Task: estimate the r2SCAN+rVV10 result for rhombohedral Sr₂IrZn in R3m, #160.
Answer: elastic constant C11 78.8 GPa, elastic constant C12 39.6 GPa, elastic constant C13 10.1 GPa, elastic constant C33 27.7 GPa, elastic constant C44 4.7 GPa and elastic constant C14 1.7 GPa

Q: What does r2SCAN+rVV10 give for monoclinic LaPdScTe₃ in P2₁/m, #11?
A: The elastic constant C11 is 78.3 GPa, the elastic constant C12 is 35.8 GPa, the elastic constant C13 is 45.7 GPa, the elastic constant C22 is 112 GPa, the elastic constant C23 is 45.4 GPa and the elastic constant C33 is 72.1 GPa.